Formula  Theory  Remark  Result
melt-quenched amorphous (B₂O₃)₀.₅₀₄(SiO₂)₀.₄₉₆  r2SCAN+rVV10  a learned potential made the glass  ⟨Z*⟩ of B 2.19 e; ⟨Z*⟩ of O -1.53 e; ⟨Z*⟩ of Si 3.22 e
melt-quenched amorphous (Al₂O₃)₀.₅₂₇(Y₂O₃)₀.₂₅₉(HfO₂)₀.₂₁₄  r2SCAN+rVV10  a learned potential made the glass  ⟨Z*⟩ of Al 2.75 e; ⟨Z*⟩ of Hf 4.59 e; ⟨Z*⟩ of O -2.07 e; ⟨Z*⟩ of Y 3.68 e